rhombohedral K$_{3}$Ag$_{3}$P$_{2}$ (R$\bar{3}$m)
functional: PBEsol+D3(BJ)
volume of the unit cell (hexagonal axes, 24 atoms): 574.5 Å³
volume per atom: 23.94 Å³

monoclinic Cs$_{3}$RhClF$_{5}$ (Cm)
functional: r2SCAN+SOC
volume of the unit cell (20 atoms): 548.3 Å³
volume per atom: 27.42 Å³

K2RbTi3P3Br6 (P-62m)
functional: SevenNet-l3i5 (machine-learned potential)
volume of the unit cell: 446.4 Å³
number of atoms in the cell: 15

W5Ta3Mo (Imm2)
functional: DFT-PBEsol
volume of the unit cell (Z = 2): 291.7 Å³
volume per atom: 16.20 Å³